crystal; space group; case; theory; static εr; experiment
AgZn2AlTe4; I-42m; -; r²SCAN and r²SCAN+rVV10; 10; -
O3SiZn; R3c; -; PBEsol; 24; -
LiZn2ScSe4; I-42m; at 0.5 GPa; r²SCAN; 9; -
CuIrS4Sn; Imma; -; r²SCAN; 13; -
BaF6Pb; R-3; +4.5% shear deformation between [1-100] and [0001]; PBEsol; 12; -
RaMgPH; P3m1; -; PBEsol; 15; -
N4Nb3O4Ta; P1; -; PBEsol; 30; -
KCrO2; R-3m; -; r²SCAN+U and HSE06; 9; -
InPO4; I-4; -; PBEsol; 5; -
Cd2H2O6S; C2/c; -; r²SCAN; 8; -
Zn2PN3; Cmc21; -; r²SCAN; 10; -
BaIn2Te2S2; Cccm; -; r²SCAN and r²SCAN+rVV10; 11; -
RhSbSe4; C2/m; -; r²SCAN and r²SCAN+rVV10; 18; -
BaMgTe2; Pnma; -; r²SCAN and r²SCAN+rVV10; 19; -
ordered Mg0.5Cd0.5S; P-4m2; -; r²SCAN; 8; -
Li6PO5I; F-43m; -; PBEsol; 8; -
columbite-type CaNb2O6; -; -; r²SCAN+D3; 18; static permittivity = 22.8 (298 K, component 11, at 5-500 kHz)
AlF6Rb3; I4/m; -; PBEsol; 8; -
BaHfLaO6Sc; R3; -; r²SCAN; 18; -
B7P7Si2; R3m; -; r²SCAN; 10; -
HfGeO4; I41/a; +1.2% uniaxial strain along [100]; PBEsol; 18; -
GaO4Sb; Cmmm; -; r²SCAN; 12; -
B2Ba4BrClO6; P3m1; -; PBEsol; 9; -
La2LuO6Y; P-6m2; -; r²SCAN+D3(BJ); 13; -